DFT results

With PET-MAD-S 1.6 (machine-learned potential), we obtain for LuAlC (Cmcm) a wavenumber of the lowest-lying optical phonon at the Brillouin zone centre (negative if imaginary) of 121.3 cm^-1.